Calculated properties

Compound, Space group, System, Method, Remark, Result
SmAsO4, I41/a, for T = 600 K, DFT-r2SCAN, -, lattice thermal conductivity 4.5 W/(m K); isotopically pure lattice thermal conductivity 4.5 W/(m K); lattice thermal conductivity in 100 nm grains 3.5 W/(m K); lattice thermal diffusivity 1.5 mm²/s; isochoric heat capacity 3.07 MJ/(m³ K); heat capacity weighted anharmonic linewidth percent of frequency 2.5
Mg2Ca2Sr, P21/m, -, DFT-r2SCAN, -, bulk modulus 22 GPa
GeBi2Sb2S7, P3m1, -, PBE0@PBE, -, calculated smallest direct gap 1.559 eV
film of orthorhombic YGe3(010) on tetragonal NbPd3(001), -, -, r2SCAN+rVV10, -, shortest distance across 2.60 Å; contact potential 0.307 eV
IrNi2Fe5, I4/mmm, -, DFT-r2SCAN, -, field gradient's asymmetry (Ni) 0.96; quadrupole coupling size (Ni) 9.45 MHz; highest NQR line (Ni) 5.41 MHz
Rb2LiVCl6, C2/m, -, DFT-HSE06, -, sizes of the largest moments within atomic spheres (V) 1.74 μB
AuAg2, I4/mmm, (001) plane strained biaxially by +1%, EAM (force field), -, lowest optical phonon at the zone centre (negative if imaginary) 85.71 cm⁻¹
chalcopyrite AlAgSe2, -, uniaxial strain ε = +2% along [100], DFT-PBEsol, without LO-TO splitting, highest zone-center phonon frequency 353 cm⁻¹
Ni7SbAs2, I4/mmm, -, DFT-r2SCAN, -, width of hyperbolic range 0.00 eV; mean interband ε2 from 800 to 2500 nm 37
Zn3Pd3Si, R-3m, -, DFT-r2SCAN, -, states at the Fermi level 0.32 per eV per atom
Sr2CoScO6, C2/m, -, r2SCAN+U, -, nearest neighbours (Co–O) 1.83 Å; nearest neighbours (Sc–O) 2.03 Å; nearest neighbours (Sr–O) 2.73 Å
Mo2Si, I4/mcm, "(101) surface, ending in Mo over Si", DFT-r2SCAN, -, outer atoms move out from slab middle (Mo) -0.28 Å